DFT results

[r2SCAN] UTcS3 (Pnma, No. 62): unit-cell volume (20 atoms) = 368.6 Å³
[r²SCAN+rVV10] La3SbSe2 (P-3m1, No. 164): conventional cell volume (6 atoms) = 181.6 Å³
[PBEsol] MgGeP2 (I-42d): conventional cell volume = 350.7 Å³, number of formula units Z = 4, volume per atom = 21.92 Å³
[HSE06] CrSnS2 (R-3m, No. 166) (remark: not the ground state): conventional cell volume (hexagonal axes) = 251.9 Å³, number of atoms in the cell = 12
[SevenNet-l3i5 (machine-learned potential)] NpCo2Ge2 (I4/mmm, No. 139): unit cell volume = 157.0 Å³, number of atoms in the cell = 10, volume per atom = 15.70 Å³
[r2SCAN] 2H-SiC: unit cell volume (Z = 2) = 41.54 Å³
[r²SCAN+rVV10] Rb2SnI2Cl2 (I4/mmm, No. 139): cell volume (Z = 2) = 548.2 Å³
[LDA] CuSnO2 (I4mm, No. 107): volume of the unit cell (Z = 2) = 121.0 Å³
[r²SCAN+rVV10] CaY2Te4 (P2/m, No. 10): unit cell volume = 240.0 Å³, number of formula units Z = 1
[r2SCAN] Fe3Co5 (Cmmm): unit cell volume = 180.8 Å³, number of atoms in the cell = 16
[r2SCAN] KAg5S3 (P-62c, No. 190): volume of the unit cell (Z = 6) = 1225 Å³
[PET-OMat-S (machine-learned potential)] CuMoN2 (P63/mmc, No. 194): cell volume = 79.47 Å³, number of formula units Z = 2